With r2SCAN+SOC, we obtain for CoPd5Pt6 (space group Immm) a magnetic anisotropy energy of 3.3 meV per magnetic atom, a magnetic hardness parameter of 5.24, a bound on the energy product of 27 kJ/m³ and a spin magnetisation of 0.37 T.